Calculated properties

Crystal	Symmetry	Theory	States at the Fermi level per eV per atom of its element (Cu 3d)	States at the Fermi level per eV per atom of its element (Sb 5s)	States at the Fermi level per eV per atom of its element (Sb 5p)	States at the Fermi level per eV per atom of its element (Se 4p)
CuSbSe2	R3m	r²SCAN+rVV10	0.16	0.008	0.22	0.28